EAM (force field) run on Pt4AgCu5 (space group Pmmm) finished: conventional cell volume (Z = 1) = 131.3 Å³
r²SCAN run on Ir2MnSn (space group P4/mmm) finished: conventional cell volume = 61.88 Å³, number of atoms in the cell = 4
HSE06 run on Li4YSc3Te8 (space group C2/m) finished: conventional cell volume = 838.0 Å³, number of atoms in the cell = 32, volume per atom = 26.19 Å³
PBEsol+D3 run on B1 strontium sulphide finished: conventional cell volume = 209.8 Å³, number of formula units Z = 4, volume per atom = 26.23 Å³
r2SCAN+D3(BJ) run on C8H6O2 (space group P21/c) finished: conventional cell volume (32 atoms) = 316.7 Å³
r²SCAN run on Zr5C4 (space group R-3m) finished: conventional cell volume (hexagonal axes) = 393.1 Å³, number of formula units Z = 3
r²SCAN run on Zn4SSe3 (space group Pmm2) finished: conventional cell volume = 175.2 Å³, number of atoms in the cell = 8
GFN1-xTB (tight binding) run on In6GaNAs6 (space group R3m) finished: conventional cell volume (hexagonal axes, 42 atoms) = 1083 Å³
r2SCAN+rVV10 run on GeSi9 (space group C222_1) finished: conventional cell volume = 828.8 Å³, number of atoms in the cell = 40
r²SCAN run on Hf2CO2 (space group P-3m1) finished: conventional cell volume = 58.30 Å³, number of atoms in the cell = 5
PBEsol run on Ca2Nb2Ni11Pd (space group I4/mmm) finished: conventional cell volume (32 atoms) = 414.1 Å³
LDA run on chalcopyrite GaAlAs2 (space group I-42d) finished: conventional cell volume (16 atoms) = 359.4 Å³
r2SCAN+rVV10 run on C5H6Cl2HgI2N2 (space group P-1) finished: conventional cell volume = 591.1 Å³, number of atoms in the cell = 36
HSE06+D3 run on thallium dilead pentabromide (TlPb2Br5) (space group I4/mcm) finished: conventional cell volume (32 atoms) = 990.4 Å³
r2SCAN+rVV10 run on CsBi2VO6 (space group P-1) finished: conventional cell volume (Z = 2) = 396.2 Å³
r2SCAN+D3 run on orthorhombic platinum silicide (space group Pnma) finished: conventional cell volume (Z = 4) = 118.8 Å³